## Mg-Pd-Cu compound Mg4Pd5Cu (P4/mmm), Pt_Pd (next to 4 Cu, 4 Mg and 6 Pd), 1 of 20 replaced
PET-OMAD-S (machine-learned potential) results
energy of substitution: -0.10 eV

## GaAlS2Se (Cm), Cd substituting for Al, 1 in 6
MACE-MPA-0 (machine-learned potential) results
energy of substitution: 1.60 eV

## MnP-type palladium monosilicide (Pnma), As_Pd, 1 of 16 replaced
HSE06 results
energy of substitution: 3.49 eV

## CsAg2Br3 (Cmcm), Cl substituting for Br (4-fold site), 1 in 12
LDA results
remark: doubtful: it includes the strain energy of another functional's geometry
energy of substitution: -0.02 eV

## Sr2CuZn2Sb3 (P63/mmc), Hg substituting for Cu, 1 in 6
HSE06 results
energy of substitution: 0.92 eV

## lead tin sulfide Pb7SnS8 (P4/mmm), As_S (site 3 of 4), 1 of 16 replaced
LDA results
remark: doubtful: it includes the strain energy of another functional's geometry
energy of substitution: 1.79 eV

## Ni-Au compound NiAu7 (Fm-3m), In_Au (next to 10 Au and 2 Ni), 1 of 28 replaced
PET-MAD-S 1.6 (machine-learned potential) results
energy of substitution: -0.61 eV

## Sc-Pd-Ag compound ScPd9Ag2 (P4/mmm), Cu_Ag, 1 of 8 replaced
PET-OMat-S (machine-learned potential) results
energy of substitution: -0.05 eV

## CdHg3STe3 (R3m), Ga_Cd, 1 of 4 replaced
PBEsol results
energy of substitution: 0.47 eV

## strontium nickel iridium oxide Sr3NiIrO6 (R-3c), Al_Ni, 1 of 4 replaced
BEEF-vdW results
remark: doubtful: it includes the strain energy of another functional's geometry
energy of substitution: -4.93 eV

## AuLaSTe (Pbcm), As_S, 1 of 8 replaced
r²SCAN+D3(BJ) results
energy of substitution: 2.32 eV

## iridium diphosphide (P2_1/c), Ni_Ir, 1 of 12 replaced
HSE06 results
energy of substitution: 2.33 eV

## Ga4P2AsSb (Pm), Sn substituting for As, 1 in 4
r2SCAN results
remark: doubtful
energy of substitution: 1.55 eV

## La2PdAu3Ge4 (P4mm), Pt substituting for Au (5-fold site), 1 in 12
HSE06 results
remark: doubtful: it includes the strain energy of another functional's geometry
energy of substitution: -1.43 eV

## thorium tantalum oxide ThTa2O7 (C2/m), F_O (site 1 of 7), 1 of 28 replaced
PBEsol results
energy of substitution: 0.78 eV

## Cu2ZnSnS4 (I-42m), Cr substituting for Zn, 1 in 5
mBEEF results
remark: doubtful: it includes the strain energy of another functional's geometry
energy of substitution: 0.58 eV

## Ge2SnTe3 (Cm), Li_Ge (site 4 of 4), 1 of 12 replaced
HSE06 results
remark: doubtful: it includes the strain energy of another functional's geometry
energy of substitution: -1.57 eV

## A15 V3Pt (Pm-3n), Cr substituting for Pt, 1 in 8
PET-OMat-S (machine-learned potential) results
energy of substitution: 1.14 eV

## Ga4PSb3 (R3m), In_Ga (site 1 of 4), 1 of 16 replaced
PBEsol results
energy of substitution: 0.46 eV

## hafnium tantalum niobium carbide Hf3Ta4NbC8 (P2/m), Bi_Ta (site 1 of 3), 1 of 8 replaced
PBEsol results
energy of substitution: 7.70 eV

## Fe2CoGe (F-43m), Sc substituting for Co, 1 in 8
r²SCAN+rVV10 results
energy of substitution: 0.48 eV

## scheelite-type SrMoO4 (I41/a), Al substituting for Mo, 1 in 4
revTPSS results
remark: doubtful: it includes the strain energy of another functional's geometry
energy of substitution: 4.75 eV

## B3 beryllium selenide, P_Be, 1 of 27 replaced
TM results
remark: doubtful: it includes the strain energy of another functional's geometry
energy of substitution: 5.16 eV

## Pd-Sn-Bi compound Pd9Sn2Bi (P4/mmm), Pb_Sn, 1 of 4 replaced
HSE06 results
energy of substitution: 0.79 eV